Cs₂NiO₁₂U₃ (space group R3̄m)
functional: r2SCAN+U
energy above hull: 67 meV/atom
density: 6.66 g/cm³

BiCuS₂ (space group Pm)
functional: r2SCAN
energy above hull: 55 meV/atom
cohesive energy: 3.33 eV/atom
density: 6.25 g/cm³
formation energy with spin-orbit coupling: -0.246 eV/atom
expt.: BiCuS2 (Pnma): formation enthalpy = -138.2 kJ/mol (298 K, EMF); BiCuS2 (emplectite, Pnma): density = 6.38 g/cm³ (298 K)

Cl₄K₂O₂Os (space group I4/mmm)
functional: r2SCAN
energy above hull: 14 meV/atom
cohesive energy: 3.78 eV/atom
density: 3.44 g/cm³
formation energy with spin-orbit coupling: -1.485 eV/atom
expt.: density = 3.42 g/cm³

Br₂Cs₂F₂Pd (space group Pmm2)
functional: r2SCAN+rVV10
energy above hull: 22 meV/atom
cohesive energy: 3.41 eV/atom
density: 4.48 g/cm³

Er₄Po₃S₄ (space group C2/m)
functional: r2SCAN+rVV10
remark: 4f levels left out
energy above hull: 0.0 meV/atom
density: 7.88 g/cm³
formation energy with spin-orbit coupling: -1.821 eV/atom

DyH₃NiO₇S (space group Pnma)
functional: r2SCAN+U
remark: 4f levels left out
energy above hull: 0.0 meV/atom
density: 4.73 g/cm³
net moment without 4f moments: 0.00 μB per formula unit

Rb₃CmAt₆ (space group C2)
functional: r2SCAN+rVV10
energy above hull: 62 meV/atom
density: 5.40 g/cm³
net moment: 7 μB per formula unit
formation energy with spin-orbit coupling: -1.244 eV/atom

CrF₅Sr (space group C2/c)
functional: r2SCAN+U
energy above hull: 25 meV/atom
density: 3.55 g/cm³

NiGa2O4 (space group R3m)
functional: r2SCAN+U
energy above hull: 65 meV/atom
density: 6.08 g/cm³

KBeAs (space group P-6m2)
functional: r2SCAN
energy above hull: 26 meV/atom
cohesive energy: 3.04 eV/atom
density: 3.01 g/cm³

calcium arsenide (Ca₃As₂) (space group P3̄m1)
functional: r2SCAN+rVV10
energy above hull: 22 meV/atom
cohesive energy: 3.91 eV/atom
density: 3.21 g/cm³
expt.: Ca3As2 (phase not stated): density = 3.031 g/cm³ (298 K)

YCuZnP2 (space group P3m1)
functional: r2SCAN
energy above hull: 0.0 meV/atom
cohesive energy: 4.17 eV/atom
density: 5.25 g/cm³

B₉BaLiO₁₅ (space group R3c)
functional: r2SCAN
energy above hull: 0.0 meV/atom
cohesive energy: 6.63 eV/atom
density: 2.68 g/cm³

(NH₄)₂Zn₂P₆O₁₈·8H₂O (space group P1̄)
functional: r2SCAN+rVV10
energy above hull: 23 meV/atom
cohesive energy: 4.25 eV/atom
density: 2.34 g/cm³

hydrazine bisborane (H₁₀B₂N₂) (space group Pc)
functional: r2SCAN+rVV10
energy above hull: 50 meV/atom
cohesive energy: 3.61 eV/atom
density: 0.98 g/cm³

HgI₆PbTl₂ (space group P1)
functional: r2SCAN+rVV10
energy above hull: 73 meV/atom
cohesive energy: 2.28 eV/atom
density: 6.08 g/cm³
formation energy with spin-orbit coupling: -0.489 eV/atom